Calculated properties

In4Al3Sb3As4 (space group R3m) by PBEsol -> volume of the conventional unit cell (hexagonal axes) 1194 Å³, number of formula units Z 3, volume per atom 28.44 Å³
MnRhZnSn (space group I-4m2) by r2SCAN -> cell volume V 125.5 Å³, number of formula units Z 2
PbMg4Te2Se3 (space group Cm) by HSEsol+SOC -> volume of the unit cell 605.5 Å³, number of formula units Z 2
Ta4Ni3H (space group Amm2) by r2SCAN -> cell volume 209.8 Å³, number of atoms in the cell 16
Ru2Ni2Cu (space group C2/m) by PBEsol -> cell volume 118.9 Å³, number of atoms in the cell 10
K2BaPuF8 (space group I-4m2) by r2SCAN+U -> unit cell volume (24 atoms) 419.5 Å³
Cu4Mn2SnPtS8 (space group Amm2) by MACE-MPA-0 (machine-learned potential) -> volume of the conventional unit cell (Z = 2) 625.7 Å³, volume per atom 19.55 Å³
Sc5ZrSb6 (space group C2/m) by PBEsol -> cell volume V 583.5 Å³, number of formula units Z 2, volume per atom 24.31 Å³
Tl2CdTe2 (space group Ibam) by r2SCAN+rVV10 -> volume of the conventional unit cell 700.8 Å³, number of atoms in the cell 20
YPd3B2 (space group P6/mmm) by r2SCAN -> unit cell volume (6 atoms) 83.04 Å³
TiIr2Au (space group P4/mmm) by r2SCAN -> unit cell volume 59.77 Å³, number of formula units Z 1, volume per atom 14.94 Å³
Fr2LaF6 (space group P-62m) by r2SCAN -> cell volume (9 atoms) 185.9 Å³
NiV2Te5 (space group Cmcm) by r2SCAN+rVV10 -> unit cell volume (32 atoms) 810.9 Å³
RbLu2OF5 (space group I-4m2) by r2SCAN -> cell volume V (Z = 2) 263.3 Å³, volume per atom 14.63 Å³
antifluorite Li2O by PBE -> cell volume V 99.00 Å³, number of formula units Z 4, volume per atom 8.250 Å³
K2PbI4 (space group C2/m) by PBEsol -> volume of the unit cell (Z = 2) 593.1 Å³, volume per atom 42.36 Å³
GaAlSb2 (space group Cm) by PET-OMat-S+D3(BJ) (machine-learned potential) -> cell volume 695.8 Å³, number of formula units Z 6
Hf2Se (space group P-3m1) by r2SCAN+rVV10 -> volume of the conventional unit cell 186.1 Å³, number of formula units Z 3, volume per atom 20.68 Å³
Bi2SeTe2 (space group C2/m) by PET-OMAD-S+D3(BJ) (machine-learned potential) -> unit cell volume 298.2 Å³, number of atoms in the cell 10
Cd2HgSnS4 (space group Pmm2) by PET-OMat-S (machine-learned potential) -> unit cell volume 226.6 Å³, number of atoms in the cell 8
Sm2InGe2 (space group P4/mbm) by r2SCAN -> cell volume 238.7 Å³, number of formula units Z 2, volume per atom 23.87 Å³
LaZrNO2 (space group Pmma) by SevenNet-0 (machine-learned potential) -> unit cell volume 148.2 Å³, number of formula units Z 2, volume per atom 14.82 Å³
CO2 (space group R-3c) by rev-vdW-DF2 -> conventional cell volume (hexagonal axes, 72 atoms) 1008 Å³
In3GaP4 (space group I-42m) by PBEsol -> cell volume V 383.3 Å³, number of formula units Z 2